{"compound": "trigonal Li3TlO3", "space_group": "P-31m, no. 162", "method": "HSE", "net moment per formula unit [μB]": 0.00}
{"compound": "CuNb2S4", "space_group": "P3m1", "method": "r²SCAN+rVV10", "net moment per formula unit [μB]": 0.16}